DFT results

NaAlH4 in I41/a, temperature: 300 by r2SCAN meta-GGA => lattice thermal conductivity along c at 300 K by the Boltzmann equation in r2SCAN 2.44 W/(m K)
hexagonal Sm3AgSiSe4S3 in P63, temperature: 300 by r2SCAN+rVV10 => lattice thermal conductivity along c at 300 K by the Boltzmann equation in r2SCAN 1.90 W/(m K)